DFT results

HfZrGe2 (Pmn21) was studied in DFT (r2SCAN), where its unit cell volume equals 147.6 Å³ and its number of formula units Z equals 2.

AgSnNb$_{2}$S$_{4}$ (#164) was studied in DFT (r2SCAN), where its unit cell volume (8 atoms) equals 161.1 Å³ and its volume per atom equals 20.14 Å³.